We ran r2SCAN+rVV10 on AgTlCsCl4 in Cmcm and found that its DOS at E_F with SOC is 0.38 per eV per atom.
When In2Hf6N in Fm-3m is calculated with r2SCAN meta-GGA, the DOS at E_F with SOC is 0.97 per eV per atom.